compound	symmetry	system	theory	result
IrNi5	P-62m	(10-10) surface, 7.5 Å thick layer	PBEsol	density of states within about 0.2 eV of the Fermi level 1.587 states/eV per atom; spin polarisation near the Fermi level -45.32 %; largest spin moment on one atom 0.790 μB
Ni3Ga	I4/mmm	-	r2SCAN+rVV10	density of states within about 0.2 eV of the Fermi level 1.311 states/eV per atom; mean Fermi velocity 1.831 10⁵ m/s
AgSe	I4/m	+2.4% uniaxial strain along [001]	HSE06	density of states within about 0.2 eV of the Fermi level 0.285 states/eV per atom
ZrNbVN3	Imm2	-0.8% equibiaxial strain in (001)	PBEsol	density of states within about 0.2 eV of the Fermi level 0.532 states/eV per atom; spin polarisation near the Fermi level 12.31 %; largest spin moment on one atom 0.403 μB; energy relative to the unstrained cell 1.914 meV/atom; mean in-plane stress, positive in tension -3.445 GPa
Mg2ScSn	P4/mmm	at 4 GPa	BEEF-vdW	density of states within about 0.2 eV of the Fermi level 0.372 states/eV per atom; mean Fermi velocity 6.360 10⁵ m/s
L12 Ni3Sn	-	-	HSE06	density of states within about 0.2 eV of the Fermi level 0.430 states/eV per atom; mean Fermi velocity 2.236 10⁵ m/s
ScV2	P6/mmm	-	HSE12s	density of states within about 0.2 eV of the Fermi level 0.602 states/eV per atom; mean Fermi velocity 4.043 10⁵ m/s
BaPdZn2	R3m	-	HISS	density of states within about 0.2 eV of the Fermi level 0.484 states/eV per atom; mean Fermi velocity 6.525 10⁵ m/s
HfZrCoSi2	I-4m2	(100) surface, 7.6 Å thick layer	optB86b-vdW	density of states within about 0.2 eV of the Fermi level 0.951 states/eV per atom; spin polarisation near the Fermi level -1.50 %; largest spin moment on one atom 0.042 μB
Ti2Cu3Si	P63/mmc	(10-10) surface, 12.6 Å thick layer	HSE06	density of states within about 0.2 eV of the Fermi level 0.357 states/eV per atom; spin polarisation near the Fermi level 22.01 %; largest spin moment on one atom 1.331 μB
MoFePtNi	I-4m2	(100) surface, 7.2 Å thick layer	AM05	density of states within about 0.2 eV of the Fermi level 1.087 states/eV per atom; spin polarisation near the Fermi level -15.20 %; largest spin moment on one atom 2.821 μB
CoNiAg4	P4/mmm	lattice parameters set to CoNiCu4 values	r2SCAN+rVV10	density of states within about 0.2 eV of the Fermi level 0.397 states/eV per atom; spin polarisation near the Fermi level -25.33 %; largest spin moment on one atom 1.674 μB